DFT results

* Ba2ZnNbO6 [Fm-3m]: r2SCAN energy above the convex hull 84 meV per atom, cohesive energy of the solid 5.56 eV per atom, density of states at the Fermi energy 0.48 per eV per atom, unrenormalised electronic heat capacity coefficient 11.3 mJ/(mol K²), volumetric mass density 6.47 g/cm^3